formula; space group; theory; unit-cell volume [Å³]; number of atoms in the cell; volume per atom [Å³]
indium metal (In); No. 139; HSE06; 53.29; 2; 26.64